1. orthorhombic Ti₂Zn₅Sn (Pbam, #55): r²SCAN (remark: metallic, and in good metals electrons carry most of the heat) B/G 1.64, longitudinal speed of sound 5.25 km/s, shear sound velocity 3.04 km/s, average acoustic velocity 3.38 km/s, Debye temperature θD 403 K, κL,min 1.0 W m-1 K-1